{"compound": "TiSiC2", "space_group": "P3m1", "system": "under biaxial strain of +1.5% in the (0001) plane", "method": "DFT-LDA", "remark": "doubtful", "directional harmonic mean hole mass ⟨1/mh*⟩⁻¹ [m0]": 1.442}
{"compound": "HgZn2S2Te", "space_group": "P3m1", "method": "r2SCAN meta-GGA", "directional harmonic mean hole mass ⟨1/mh*⟩⁻¹ [m0]": 0.195}
{"compound": "rock-salt KCl", "space_group": "Fm-3m", "experimental value": "shear modulus 10 GPa, Young's modulus 25 GPa (cubic, 293 K, polycrystal average from single-crystal data), C11 39.8 GPa (rock-salt, single crystal, 293 K), C12 7.11 GPa (cubic, single crystal, 298 K)", "method": "DFT-LDA", "directional harmonic mean hole mass ⟨1/mh*⟩⁻¹ [m0]": 1.328, "G_VRH [GPa]": 12.01, "VRH Young's modulus [GPa]": 31.08, "C11 [GPa]": 61.96, "C12 [GPa]": 6.80}
{"compound": "Li3AgCl4", "space_group": "Pm-3m", "method": "DFT (PBEsol)", "remark": "doubtful", "directional harmonic mean hole mass ⟨1/mh*⟩⁻¹ [m0]": 0.533}
{"compound": "HfSiC2", "space_group": "P3m1", "method": "DFT (PBEsol)", "directional harmonic mean hole mass ⟨1/mh*⟩⁻¹ [m0]": 0.922, "G_VRH [GPa]": 62.58, "VRH Young's modulus [GPa]": 167.5, "C11 [GPa]": 288.7, "C12 [GPa]": 103.0}
{"compound": "half-Heusler TaCoSn", "method": "LDA (VWN)", "directional harmonic mean hole mass ⟨1/mh*⟩⁻¹ [m0]": 1.215}
{"compound": "CsAuSe", "space_group": "Cmcm", "system": "under biaxial strain of +0.75% in the (001) plane", "method": "DFT (PBEsol)", "directional harmonic mean hole mass ⟨1/mh*⟩⁻¹ [m0]": 0.767, "E(ε) − E(0) [meV atom⁻¹]": 0.280, "mean in-plane stress (negative in compression) [GPa]": 0.189}
{"compound": "hexagonal lanthanum oxysulfide", "system": "pressurized to 16 GPa", "method": "DFT-LDA", "directional harmonic mean hole mass ⟨1/mh*⟩⁻¹ [m0]": 1.512}
{"compound": "CsK2P", "space_group": "Fm-3m", "method": "MS2", "remark": "doubtful", "directional harmonic mean hole mass ⟨1/mh*⟩⁻¹ [m0]": 0.975}
{"compound": "GeSiO4", "space_group": "Cmmm", "system": "ε_[100] = +1%, uniaxial", "method": "r2SCAN meta-GGA", "directional harmonic mean hole mass ⟨1/mh*⟩⁻¹ [m0]": 1.286, "E(ε) − E(0) [meV atom⁻¹]": 1.185, "uniaxial stress (+ tensile, − compressive) [GPa]": 5.016}
{"compound": "Sr4Cl7F", "space_group": "P-43m", "method": "DFT-LDA", "remark": "doubtful", "directional harmonic mean hole mass ⟨1/mh*⟩⁻¹ [m0]": 1.115}
{"compound": "Mg6CdZnO8", "space_group": "C2/m", "method": "DFT (PBE)", "directional harmonic mean hole mass ⟨1/mh*⟩⁻¹ [m0]": 1.071}
{"compound": "Ba2TiSnO6", "space_group": "P4/mmm", "system": "under biaxial strain of -2% in the (110) plane", "method": "DFT (PBEsol)", "remark": "doubtful", "directional harmonic mean hole mass ⟨1/mh*⟩⁻¹ [m0]": 1.101}
{"compound": "CeZr3O8", "space_group": "Amm2", "method": "DFT (PBEsol)", "remark": "doubtful", "directional harmonic mean hole mass ⟨1/mh*⟩⁻¹ [m0]": 1.908}
{"compound": "W3MoSe8", "space_group": "P-6m2", "system": "under biaxial strain of -2% in the (0001) plane", "method": "PBE+D3(BJ)", "remark": "doubtful", "directional harmonic mean hole mass ⟨1/mh*⟩⁻¹ [m0]": 1.037}
{"compound": "Li2SbVO6", "space_group": "R-3", "method": "DFT (PBE)", "directional harmonic mean hole mass ⟨1/mh*⟩⁻¹ [m0]": 1.892}